First-principles data

At the r2SCAN shifted to the HSE06 gap + spin-orbit coupling level, BaSrPuO6 (P312) shows a calculated onset above band gap of 0.00 eV, an onset of direct absorption at 10 per μm of 2.83 eV, a direct absorption at 589 nm of 0.00 per μm and an efficiency of an ideal solar cell 0.5 μm thick by direct absorption of 18.2 %.
According to PBEsol, trigonal AlInWO6 (P312) ((10-10) plane strained biaxially by +2%) (remark: without LO-TO splitting) has a highest zone-center phonon of 806 cm-1.
At the r2SCAN+rVV10 level, amorphous La$_2$O$_3$/Al$_2$O$_3$-doped Ta$_2$O$_5$ (12 mol% La$_2$O$_3$ and 11 mol% Al$_2$O$_3$) (remark: a learned potential made the glass) shows a Cahill-Pohl minimum thermal conductivity at 300 K of 0.76 W/(m K), a Cahill-Pohl minimum thermal conductivity at high temperature of 0.81 W/(m K), a longitudinal speed of sound of 4.04 km/s and a transverse speed of sound of 2.20 km/s.
According to r2SCAN, Sn$_9$YCa$_2$ (P4/mmm, tetragonal) has a unscreened plasma energy of free electrons of 5.69 eV, a lowest plasmon of 13.49 eV, a plasmonic quality −ε1/ε2 at 633 nm of 1.3, a sunlight absorbed by an opaque piece of 20 %, a daylight through a 10 nm film of 18 % and a width of hyperbolic range of 0.00 eV.
According to r2SCAN, BiSeO$_3$Cl (Pnma, orthorhombic) has a vibrational free energy (50 K) of 52 meV/atom, a vibrational free energy (100 K) of 48 meV/atom, a vibrational free energy (200 K) of 31 meV/atom, a vibrational free energy (298 K) of 6 meV/atom, a vibrational free energy (600 K) of -111 meV/atom and a vibrational free energy (1000 K) of -322 meV/atom.
According to r2SCAN, GaPd$_4$MgSc$_2$ (P4/mmm, tetragonal) has an absorption of a small sphere in water (400 to 700 nm) of 27 μm²/μm³ and an absorption of a small sphere in water (700 to 1350 nm) of 5.2 μm²/μm³.
According to r2SCAN+rVV10 with HSE06 band edges, a vacant S site in ordered WSe$_{0.5}$S$_{1.5}$ (Pm, monoclinic) (Wyckoff position 1b at (0.33, 0.5, 0.24)) has a transition level above valence band (0/-1) of 1.02 eV and a transition level below conduction band (0/-1) of 0.52 eV.
At the r2SCAN+rVV10 level, KLiSi2O5 (P21) shows an electrons' distance to the next band at their edge of 2.66 eV, a holes' least distance to the next band, among the states near their edge of 0.00 eV, a hole mass in the lightest direction of 10.89 mₑ, a distance from the holes' edge to the other spin's of 0.00 eV and a holes' distance to the next band at their edge of 0.09 eV.
At the r2SCAN+rVV10 level, KSb$_2$ (C2/m, monoclinic) shows a shear modulus of 12.5 GPa, a Young's modulus of 31.4 GPa, a Poisson ratio of 0.26, a density of 4.46 g/cm³, a hydrostatic bulk modulus of 20.8 GPa and a universal anisotropy index of 2.3.
At the the study of doping limits (r2SCAN, against HSE06's band edges) level, epsilon-Bi2O3 (Pccn) shows a n-type doping limit below the conduction-band bottom of 0.51 eV and a p-type doping limit above the valence-band top of 1.16 eV.
At the r2SCAN level, Au$_5$MgY$_4$ (P4/mmm, tetragonal) (remark: metallic, and in good metals electrons carry most of the heat) shows a bulk over shear modulus of 2.76, a longitudinal sound speed of 3.63 km/s, a transverse sound speed of 1.80 km/s, a mean sound speed of 2.02 km/s, a Debye temperature of 214 K and a minimum lattice thermal conductivity of 0.51 W/(m K).
According to HSE06, an oxygen divacancy (Va$_{O}$–Va$_{O}$) in monoclinic HfO$_2$ (P2$_1$/c, monoclinic) has a transition level above valence band (+1/0) of 4.12 eV, a transition level below conduction band (+1/0) of 1.57 eV, a transition level above valence band (0/-1) of 4.91 eV, a transition level below conduction band (0/-1) of 0.78 eV, a transition level above valence band (-1/-2) of 5.30 eV and a transition level below conduction band (-1/-2) of 0.39 eV.
At the r2SCAN level, ordered Hf$_2$Sn$_{0.5}$Si$_{0.5}$ (P4/mcc, tetragonal) shows a states at Fermi level with spin-orbit coupling of 0.37 per eV per atom.
At the r2SCAN+rVV10 level, C2H8N10O4 (P21/c) shows an electrons per atom (filled shells, N 2p) of 3.0 and a band centre from the valence band top (filled shells, N 2p) of -5.13 eV.
According to r2SCAN+rVV10, KFr$_3$H$_4$ (Cmmm, orthorhombic) has an electron mass (along a) of 0.43 m_e, an electron mass (along c) of 0.45 m_e and an electron mass (along b) of 0.46 m_e.
At the r2SCAN+rVV10 level, stannite CdCu$_2$SiTe$_4$ (temperature: 600 K) shows a lattice thermal conductivity of 2.2 W/(m K), an isotopically pure lattice thermal conductivity of 2.2 W/(m K), a lattice thermal conductivity in 100 nm grains of 1.4 W/(m K), a lattice thermal diffusivity of 1.5 mm²/s, an isochoric heat capacity of 1.48 MJ/(m³ K) and a heat capacity weighted anharmonic linewidth percent of frequency of 4.2.